First-principles data

N₂SeTh₂ (space group P3̄m1), T/K = 300; r2SCAN meta-GGA; median group velocity of heat-carrying phonons along the direction of lowest thermal conductivity 1.6 km s⁻¹; κ-weighted median phonon lifetime for transport along the least conductive direction 32 ps